Calculated properties

Na4FeI6F (F-43m); r2SCAN+SOC; magnetic anisotropy constant -0.11 MJ/m³; magnetic anisotropy energy -0.33 meV per magnetic atom
BeHoCsS$_3$ (Cmcm); r2SCAN+rVV10; formation energy -1.84 eV per atom
Gd2AuGe (Amm2); DFT (r2SCAN); electrons per atom (filled shells, Ge 4s) 1.4; band centre from the Fermi level (filled shells, Ge 4s) -8.35 eV; electrons per atom (filled shells, Ge 4p) 3.2; band centre from the Fermi level (filled shells, Ge 4p) -2.02 eV
lithium monoarsenide (LiAs) (P2$_1$/c); hybrid DFT (HSE06); theoretical band gap 0.99 eV
InCo$_2$MnN (P4/mmm), uniaxial [001] strain of +1.6%; hybrid DFT (HSE06); largest spin moment on one atom 3.673 μB
PuMgAcO$_6$ (P312); DFT (r2SCAN); nearest neighbours (Pu–O) 2.00 Å; nearest neighbours (Mg–O) 2.09 Å; nearest neighbours (Ac–O) 2.53 Å
PbHfB$_2$O$_6$ (R-3); hybrid DFT (HSE06); theoretical band gap 5.60 eV
Mn$_5$VP$_6$O$_{24}$ (P1); r2SCAN+U; electron density of states mass 1.5 m_e; effective density of conduction states at 300 K 4.5e+19 per cm³; distance to the next conduction band of its spin 0.24 eV; distance to the conduction bottom of the other spin 0.47 eV; hole density of states mass 15 m_e; effective density of valence states at 300 K 1.4e+21 per cm³
Cu$_2$Mg$_2$Ca$_3$As$_4$ (P-3m1); DFT (r2SCAN); rms displacement at 298 K (Ca, c) 0.092 Å; rms displacement at 298 K (Ca, perpendicular to c) 0.098 Å; rms displacement at 298 K (Mg, c) 0.097 Å; rms displacement at 298 K (Mg, perpendicular to c) 0.093 Å; rms displacement at 298 K (Cu, c) 0.116 Å; rms displacement at 298 K (Cu, perpendicular to c) 0.093 Å
Al$_4$Zn (R-3m); DFT (r2SCAN); field gradient Vzz (Zn) -2.18 ×10²¹ V/m²; field gradient's asymmetry (Zn) 0.00; quadrupole coupling size (Zn) 6.43 MHz; highest NQR line (Zn) 1.93 MHz
PtPdSe$_4$ (P2/m); r2SCAN+rVV10; states at Fermi level with spin-orbit coupling 0.31 per eV per atom
GaNi$_2$La$_2$ (Immm), in the unit cell of Y$_2$Ni$_2$Ga; DFT-PBEsol; theoretical band gap 0.00 eV
indium monoselenide (InSe) (I4/mmm), (1 0 1)-oriented surface, Se termination above In; DFT (r2SCAN); outer atoms move out from slab middle (Se) 0.32 Å
Y2MgZn16 (R3m); DFT (r2SCAN); interband ε2 (3 eV) 20; interband ε2 (5 eV) 5.1
CsCa(N3)3·H2O (P-1); hybrid DFT (HSE06); theoretical band gap 5.41 eV
Cu$_8$Ir (I4/mmm), uniaxial [110] strain of +1.5%; DFT (r2SCAN); volume 11.8 Å³ per atom
AgPtLa$_6$ (I4/mmm); DFT (r2SCAN); plasma frequency 2.55 eV; rms Fermi velocity 2.68 ×10⁵ m/s; resistivity times mean free path 22.4 ×10⁻¹⁶ Ω m²; lowest plasma frequency 1.24 eV; highest plasma frequency 2.99 eV; resistivity times mean free path along best axis 16.8 ×10⁻¹⁶ Ω m²
PtPdV$_2$ (Cmmm); DFT (r2SCAN); elastic constant (C44) 135 GPa; elastic constant (C55) 42.1 GPa; elastic constant (C66) 135 GPa
In$_2$IrRhMg$_4$ (P-6m2); DFT (r2SCAN); unscreened plasma energy of free electrons 5.28 eV; least unscreened plasma energy over polarisations 4.50 eV; lowest plasmon 12.99 eV; plasmonic quality −ε1/ε2 at 633 nm 0.12; sunlight absorbed by an opaque piece 37 %; daylight through a 10 nm film 32 %
Ge$_7$C (Pmm2); PET-OMat-S (machine-learned potential); volume 20.4 Å³ per atom
RhTaGe (P-6m2); DFT (r2SCAN); formation energy -0.53 eV per atom
NiAl(110) on Ti2N(101) (anti-rutile structure); r2SCAN+rVV10; work of separation 2.69 J/m²; work of adhesion (at most twice the metal's surface energy) 2.69 J/m²; contact angle 70 degrees; spacing 2.15 Å
Pt (111) [Fm-3m]/Ag2BaSnSe4 (010) [I222]; r2SCAN+rVV10; shortest distance across 2.40 Å; interface dipole 0.804 eV
Cu6Hg3As4S12 (R3), Cu on Hg's site, in the growth that favours it most; r2SCAN with HSE06 band edges; formation energy with Fermi level in mid gap -0.26 eV